hybrid DFT (HSE06) gives zircon-type TbVO4 (remark: 4f levels left out) a calculated least direct gap of 4.49 eV and a calculated band gap with spin-orbit coupling of 4.49 eV.

hybrid DFT (HSE06) gives Ca2Fe2O5 (Pnma) an electronic permittivity of 4.33, a refractive index of 2.08, a birefringence of 0.054, a reflectance below the gap of 0.123 and an electronic polarisability of 14.1 Å³ per formula unit.

DFT (r2SCAN) gives Mg2ZnGa (P4/mmm) a states at the Fermi level per eV per atom of its element (Zn 3d) of 0.008, a states at the Fermi level per eV per atom of its element (Ga 4s) of 0.062 and a states at the Fermi level per eV per atom of its element (Ga 4p) of 0.58.

DFT (r2SCAN) predicts that double perovskite Ba2DyTaO6 (Fm-3m) has a nearest neighbours (Ta–O) of 1.99 Å, a nearest neighbours (Dy–O) of 2.24 Å and a nearest neighbours (Ba–O) of 2.99 Å.

r²SCAN shifted to the HSE06 gap predicts that Ba4BiScTi4O15 (Cmmm) has a refractive index at 589 nm (along a) of 2.43, a refractive index at 589 nm (along b) of 2.45 and a refractive index at 589 nm (along c) of 2.44.

DFT (r2SCAN) predicts that Mg3Ir2Si (Fd-3m) has a volume of 16.2 Å³ per atom.

hybrid DFT (HSE06) gives S_{Ge}-Sn_{Ge} in Ge a transition level above valence band (+2/+1) of 0.33 eV, a transition level below conduction band (+2/+1) of 0.42 eV, a transition level above valence band (+1/0) of 0.48 eV and a transition level below conduction band (+1/0) of 0.27 eV.

r²SCAN + SOC predicts that SO3 (P21/c) has a valence spin splitting of 0.00 meV, a valence spin splitting coefficient α of 0.00 eV Å, a conduction spin splitting of 0.00 meV and a conduction spin splitting coefficient α of 0.00 eV Å.

r²SCAN+rVV10 predicts that Rb3UNp3S8 (R-3m) has an electrons per atom (filled shells, Np 5f) of 4.2, a band centre from the valence band top (filled shells, Np 5f) of -0.79 eV, an electrons per atom (filled shells, S 3p) of 4.7 and a band centre from the valence band top (filled shells, S 3p) of -3.28 eV.

DFT (PBEsol) predicts that ScYSe3 (P21/m) (remark: without LO-TO splitting) has a highest zone-center phonon frequency of 290 cm⁻¹.

r²SCAN with HSE06 band edges gives V_{Cu} in wurtzite-stannite Cu2HgSiSe4 (in the growth that favours it most) a formation energy with Fermi level at valence band top (charge 0) of 0.61 eV and a formation energy with Fermi level at valence band top (charge -1) of 0.65 eV.

DFT (r2SCAN) predicts that PaGe (Pnma) has a mean energy of a set of vacancies of 2.06 eV.